GGA-PBEsol predicts that ZrSe [P63/mmc] has a unit cell volume (Z = 2) of 77.14 Å³ and a volume per atom of 19.28 Å³.
PET-OMAD-S (machine-learned potential) gives Ni2LaP2 [I4/mmm] a volume of the conventional unit cell (10 atoms) of 149.2 Å³.
PET-OMat-S (machine-learned potential) predicts that corundum-type Ga2O3 has a unit cell volume (hexagonal axes) of 303.0 Å³, a number of formula units Z of 6 and a volume per atom of 10.10 Å³.
r²SCAN gives Au4InBiSb2 [I4/mmm] a unit-cell volume of 378.4 Å³, a number of atoms in the cell of 16 and a volume per atom of 23.65 Å³.
r²SCAN predicts that Zr3ScN5 [P-1] has a volume of the conventional unit cell (18 atoms) of 236.5 Å³.
r²SCAN gives Fe2NbTi3 [P4/mmm] a cell volume of 85.90 Å³ and a number of atoms in the cell of 6.
GGA-PBE predicts that InPt5As [P4/mmm] has a unit cell volume of 119.5 Å³ and a number of formula units Z of 1.
GGA-PBEsol predicts that TlAuSe [Cmcm] has a unit cell volume of 333.9 Å³ and a number of formula units Z of 4.
HSE06+D3 gives perite (BiPbO2Cl) a unit cell volume of 374.8 Å³ and a number of formula units Z of 4.
PET-OMat-S (machine-learned potential) predicts that UPtIn [P-62m] (remark: doubtful: it relaxed to a cell whose proportions differ from the given one's by over 8%) has a cell volume V (9 atoms) of 198.3 Å³.
LDA gives Ir a cell volume of 55.47 Å³ and a number of atoms in the cell of 4.
r²SCAN predicts that Co2Fe3Y [P6/mmm] has a conventional cell volume (6 atoms) of 87.06 Å³.